Task: estimate the revPBE+D3(BJ) result for GaBNP [P-6m2].
Answer: cell volume V (4 atoms) 56.43 Å³ and volume per atom 14.11 Å³

Task: estimate the revTPSS result for CuAgZn2 [Fm-3m].
Answer: cell volume V (Z = 4) 216.9 Å³